Crystal; Space group; Case; Functional; Result
AgInTe2; I-42d; -2.4% biaxial strain in the (100) plane; LDA; minimum optical phonon frequency ω_min at the Γ point (imaginary modes negative) 20.55 cm-1
AlTi2TaB8; P6/mmm, hexagonal; -; PBEsol; "minimum optical phonon frequency ω_min at the Γ point (imaginary modes negative) 133.2 cm-1; 300 K lattice-scattering resistivity in the basal plane 12.56 μΩ·cm; c-axis electron-phonon resistivity at 300 K 20.27 μΩ·cm; λep 0.287; mean free path le of conduction electrons at 300 K 12.69 nm"
SrMgS2O8; R-3; +3% biaxial strain in the (0001) plane; MACE-MPA-0 (machine-learned potential); minimum optical phonon frequency ω_min at the Γ point (imaginary modes negative) -36.05 cm-1
PtSeTe; P-3m1, trigonal; under uniaxial strain of -2.25% in the [1-100] direction; rVV10; minimum optical phonon frequency ω_min at the Γ point (imaginary modes negative) 32.75 cm-1
Ti4CuZn; P4/mmm; -; r²SCAN; minimum optical phonon frequency ω_min at the Γ point (imaginary modes negative) 116.5 cm-1
Zn3CdSe3Te; R3m, rhombohedral; cell parameters taken from MgZn3Se3Te; PBEsol; minimum optical phonon frequency ω_min at the Γ point (imaginary modes negative) 29.39 cm-1
PdNb6Ta; Pm-3, cubic; -; MACE-MPA-0 (machine-learned potential); minimum optical phonon frequency ω_min at the Γ point (imaginary modes negative) 84.95 cm-1
Ge2SiC; P3m1, trigonal; -; PBEsol; minimum optical phonon frequency ω_min at the Γ point (imaginary modes negative) 47.87 cm-1